compound; symmetry; functional; surface energy γ (RPA) [J m-2]
Co2AlSi2; No. 164; RPA on RPBE's orbitals, for r2SCAN's lowest face; 1.84
Sc2NiIn2Sn4; Cmmm; RPA on RPBE's orbitals, for r2SCAN+rVV10's lowest face; 0.96